SnO$_{2}$-ZnO glass (molar ratio 63:37) / r2SCAN+rVV10 (remark: a learned potential made the glass; this method failed its lab check; its conductivities tend to be low) / harmonic Allen-Feldman heat conductivity at 300 K: 0.804 W/m·K / coefficient of thermal diffusivity at 300 K: 0.317 mm²/s
amorphous Ti67Ta28Pb5 oxide / r2SCAN+rVV10 (remark: a learned potential made the glass; this method failed its lab check; its conductivities tend to be low) / harmonic Allen-Feldman heat conductivity at 300 K: 0.898 W/m·K / coefficient of thermal diffusivity at 300 K: 0.364 mm²/s
In$_{2}$O$_{3}$-SnO$_{2}$ glass (molar ratio 46:54) / r2SCAN+rVV10 (remark: a learned potential made the glass; this method failed its lab check; its conductivities tend to be low) / harmonic Allen-Feldman heat conductivity at 300 K: 0.796 W/m·K / coefficient of thermal diffusivity at 300 K: 0.323 mm²/s
In$_{2}$O$_{3}$–MgO glass (58.7 mol% In$_{2}$O$_{3}$, 41.3 mol% MgO) / r2SCAN+rVV10 (remark: a learned potential made the glass; this method failed its lab check; its conductivities tend to be low) / harmonic Allen-Feldman heat conductivity at 300 K: 0.808 W/m·K / coefficient of thermal diffusivity at 300 K: 0.319 mm²/s
Ta$_{2}$O$_{5}$–Al$_{2}$O$_{3}$–HfO$_{2}$ glass (54.7 mol% Ta$_{2}$O$_{5}$, 16.2 mol% Al$_{2}$O$_{3}$, 29.1 mol% HfO$_{2}$) / r2SCAN+rVV10 (remark: a learned potential made the glass; this method failed its lab check; its conductivities tend to be low) / harmonic Allen-Feldman heat conductivity at 300 K: 0.710 W/m·K / coefficient of thermal diffusivity at 300 K: 0.310 mm²/s
TiO$_{2}$–SiO$_{2}$–HfO$_{2}$ glass (67 mol% TiO$_{2}$, 21 mol% SiO$_{2}$, 12 mol% HfO$_{2}$) / r2SCAN+rVV10 (remark: a learned potential made the glass; this method failed its lab check; its conductivities tend to be low) / harmonic Allen-Feldman heat conductivity at 300 K: 0.971 W/m·K / coefficient of thermal diffusivity at 300 K: 0.404 mm²/s
Ga$_{2}$O$_{3}$–GeO$_{2}$–WO$_{3}$ glass (33.3 mol% Ga$_{2}$O$_{3}$, 40 mol% GeO$_{2}$, 26.7 mol% WO$_{3}$) / r2SCAN+rVV10 (remark: a learned potential made the glass; this method failed its lab check; its conductivities tend to be low) / harmonic Allen-Feldman heat conductivity at 300 K: 0.572 W/m·K / coefficient of thermal diffusivity at 300 K: 0.276 mm²/s
In$_{2}$O$_{3}$–Al$_{2}$O$_{3}$–SiO$_{2}$ glass (71.6 mol% In$_{2}$O$_{3}$, 11.9 mol% Al$_{2}$O$_{3}$, 16.5 mol% SiO$_{2}$) / r2SCAN+rVV10 (remark: a learned potential made the glass; this method failed its lab check; its conductivities tend to be low) / harmonic Allen-Feldman heat conductivity at 300 K: 0.725 W/m·K / coefficient of thermal diffusivity at 300 K: 0.301 mm²/s
amorphous Ta38Ga26Ti22Si14 oxide / r2SCAN+rVV10 (remark: a learned potential made the glass; this method failed its lab check; its conductivities tend to be low) / harmonic Allen-Feldman heat conductivity at 300 K: 0.705 W/m·K / coefficient of thermal diffusivity at 300 K: 0.316 mm²/s
La$_{0.62}$Hf$_{0.38}$O$_{1.45}$N$_{0.16}$ glass / r2SCAN+rVV10 (remark: a learned potential made the glass; this method failed its lab check; its conductivities tend to be low) / harmonic Allen-Feldman heat conductivity at 300 K: 0.747 W/m·K / coefficient of thermal diffusivity at 300 K: 0.341 mm²/s
Sn$_{12}$Ge$_{29}$Si$_{9}$Te$_{50}$ glass (at.%) / r2SCAN+rVV10 (remark: a learned potential made the glass; this method failed its lab check; its conductivities tend to be low) / harmonic Allen-Feldman heat conductivity at 300 K: 0.154 W/m·K / coefficient of thermal diffusivity at 300 K: 0.122 mm²/s
HfO$_{2}$–BaO–SiO$_{2}$–Al$_{2}$O$_{3}$ glass (46.1 mol% HfO$_{2}$, 28.3 mol% BaO, 20.9 mol% SiO$_{2}$, 4.7 mol% Al$_{2}$O$_{3}$) / r2SCAN+rVV10 (remark: a learned potential made the glass; this method failed its lab check; its conductivities tend to be low) / harmonic Allen-Feldman heat conductivity at 300 K: 0.531 W/m·K / coefficient of thermal diffusivity at 300 K: 0.259 mm²/s
Al$_{2}$O$_{3}$–SiO$_{2}$ glass (77 mol% Al$_{2}$O$_{3}$, 23 mol% SiO$_{2}$) / r2SCAN+rVV10 (remark: a learned potential made the glass; this method failed its lab check; its conductivities tend to be low) / harmonic Allen-Feldman heat conductivity at 300 K: 1.41 W/m·K / coefficient of thermal diffusivity at 300 K: 0.592 mm²/s
Si$_{0.76}$Ba$_{0.14}$Al$_{0.1}$O$_{1.41}$N$_{0.27}$ glass / r2SCAN+rVV10 (remark: a learned potential made the glass; this method failed its lab check; its conductivities tend to be low) / harmonic Allen-Feldman heat conductivity at 300 K: 0.794 W/m·K / coefficient of thermal diffusivity at 300 K: 0.448 mm²/s